{"compound": "HfMnAl2", "space_group": "P4/mmm", "method": "r2SCAN", "Mn quadrupolar coupling constant C_Q (absolute value) [MHz]": 50.8, "highest nuclear quadrupole resonance frequency of manganese [MHz]": 15.2, "EFG tensor eigenvalue V_zz for Al [×10²¹ V/m²]": 2.17, "Al quadrupolar asymmetry parameter η_Q": 0.64, "Al quadrupolar coupling constant C_Q (absolute value) [MHz]": 7.70, "highest nuclear quadrupole resonance frequency of aluminum [MHz]": 2.16}
{"compound": "BiCr2TiO8", "space_group": "Cmmm", "method": "r²SCAN+U", "Cr quadrupolar coupling constant C_Q (absolute value) [MHz]": 9.40, "highest nuclear quadrupole resonance frequency of chromium [MHz]": 4.74, "EFG tensor eigenvalue V_zz for Ti [×10²¹ V/m²]": -1.52, "Ti quadrupolar asymmetry parameter η_Q": 0.60, "Ti quadrupolar coupling constant C_Q (absolute value) [MHz]": 9.09, "highest nuclear quadrupole resonance frequency of titanium [MHz]": 1.87}